SScSe (P-1); r2SCAN; E_form -1.70 eV/atom
AuCuPd4Sn2 (Amm2); SOGGA; E_form -0.42 eV/atom